First-principles data

Na2ZnSiSe3S (P-4m2) was studied in r2SCAN+rVV10, where its Wulff area ratio A_{hkl}/A_total for the dominant form equals 42 %, its flatness of the Wulff polyhedron equals 1, its elongation of the equilibrium crystal shape equals 2.24, its Wulff crystal sphericity equals 0.87 and its formation energy of a 5 nm nanoparticle equals -0.896 eV/atom.